Crystal; Symmetry; Case; Method; Remark; Result
Y6BiO12; R-3; -2.4% uniaxial strain along [0001]; HISS; -; "density of states within about 0.4 eV of the Fermi level 0.430 states/eV per atom; energy relative to the unstrained cell 5.889 meV/atom; uniaxial stress, positive in tension -5.798 GPa"
C6H5NTe3; P21/m; at 1 GPa; r²SCAN; doubtful; density of states within about 0.4 eV of the Fermi level 0.124 states/eV per atom
Fe8Ga; I4/mmm; neutral iron vacancy defect (8-fold site), 27-atom cell; r²SCAN+rVV10; -; "density of states within about 0.4 eV of the Fermi level 0.658 states/eV per atom; spin polarisation near the Fermi level -47.70 %; net spin moment of the cell 61.18 μB; largest spin moment on one atom 2.953 μB"
Ba2Pd3AuSn4; P-4m2; -; r²SCAN+D3(BJ); -; density of states within about 0.4 eV of the Fermi level 0.496 states/eV per atom